Calculated properties

DFT-LDA run on D022 TaNi3 (I4/mmm), +2.4% biaxial strain in the (100) plane finished: density of states within about 0.2 eV of the Fermi level = 0.364 states/eV per atom, mean Fermi velocity = 4.463 10⁵ m/s, energy relative to the unstrained cell = 11.48 meV/atom, mean in-plane stress, positive in tension = 6.587 GPa
DFT (PBEsol) run on PtNi3Ge2Si2 (Amm2) finished: density of states within about 0.2 eV of the Fermi level = 0.295 states/eV per atom, shear modulus (Hill average) = 59.18 GPa, Young's modulus (Hill average) = 159.4 GPa, Poisson's ratio (Hill average) = 0.346, longitudinal speed of sound in a polycrystal = 5.215 km/s, transverse speed of sound in a polycrystal = 2.528 km/s
r2SCAN-L run on Ti3C2N (#139) finished: density of states within about 0.2 eV of the Fermi level = 0.269 states/eV per atom
LAK run on TiPtTe4 (P2/m) finished: density of states within about 0.2 eV of the Fermi level = 0.473 states/eV per atom